First-principles data

formula; space group; system; method; remark; result
monoclinic MoO2(010)/cubic SiC2N4(111); -; -; r²SCAN+rVV10; -; "shortest interfacial contact distance 1.66 Å; interfacial dipole 0.828 eV"
Al2CS; I-42d; Mg on Al's site; r²SCAN with HSE06 band edges; further charges may be stable; "zero-phonon transition energy for electron capture by the q = 0 defect 1.43 eV; relaxation energy for electron capture in charge state 0 0.27 eV; mean energy of the phonons coupled to electron capture by a center of charge 0 57 meV; peak photon energy emitted if electron capture by the 0 charge state is radiative 1.16 eV"
Ga5PAs4; I-4m2; +1.6% biaxial strain in the (001) plane; HSE06; -; mean atomic volume 22.8 Å³ per atom
PaOI2; R3m; at 300 kelvin; r²SCAN+rVV10; -; "median free path ℓ of the phonons that carry heat 27 nm; median velocity of the phonons responsible for heat conduction 1.9 km/s; median lifetime of heat-carrying phonons 14 ps"